{"formula": "Mo1 Pd1 Ta6", "sg": "#139", "xc": "DFT-r2SCAN", "Ta 5d partial density of states at the Fermi level per eV per Ta atom": 0.46, "Mo 4d partial density of states at the Fermi level per eV per Mo atom": 0.39, "Pd 4d partial density of states at the Fermi level per eV per Pd atom": 0.18}
{"formula": "Rb3K(O2)3", "sg": "C2/c", "xc": "DFT-r2SCAN", "O 2p partial density of states at the Fermi level per eV per O atom": 0.88}
{"formula": "La2RhZn7", "sg": "P-4m2", "xc": "DFT-r2SCAN", "La 5d partial density of states at the Fermi level per eV per La atom": 1.20, "La 4f partial density of states at the Fermi level per eV per La atom": 0.11, "Rh 4d partial density of states at the Fermi level per eV per Rh atom": 0.60, "Zn 3d partial density of states at the Fermi level per eV per Zn atom": 0.011}
{"formula": "Ge2 Rh2 Y1", "sg": "#129", "xc": "DFT-r2SCAN", "Y 4d partial density of states at the Fermi level per eV per Y atom": 0.75, "Rh 4d partial density of states at the Fermi level per eV per Rh atom": 0.44, "Ge 4s partial density of states at the Fermi level per eV per Ge atom": 0.048, "Ge 4p partial density of states at the Fermi level per eV per Ge atom": 0.37}
{"formula": "Co1 Sc1 Zn11", "sg": "#12", "xc": "DFT-r2SCAN", "Sc 3d partial density of states at the Fermi level per eV per Sc atom": 1.01, "Co 3d partial density of states at the Fermi level per eV per Co atom": 1.32, "Zn 3d partial density of states at the Fermi level per eV per Zn atom": 0.009}
{"formula": "CaY2", "sg": "Cmcm", "xc": "DFT-r2SCAN", "Ca 3d partial density of states at the Fermi level per eV per Ca atom": 0.35, "Y 4d partial density of states at the Fermi level per eV per Y atom": 0.72}
{"formula": "Mn3RhSe6", "sg": "R3", "xc": "DFT-r2SCAN", "Mn 3d partial density of states at the Fermi level per eV per Mn atom": 0.17, "Rh 4d partial density of states at the Fermi level per eV per Rh atom": 0.22, "Se 4p partial density of states at the Fermi level per eV per Se atom": 0.30}
{"formula": "Ag6 Al4 Y1", "sg": "#187", "xc": "DFT-r2SCAN", "Y 4d partial density of states at the Fermi level per eV per Y atom": 0.96, "Ag 4d partial density of states at the Fermi level per eV per Ag atom": 0.061, "Al 3p partial density of states at the Fermi level per eV per Al atom": 0.41}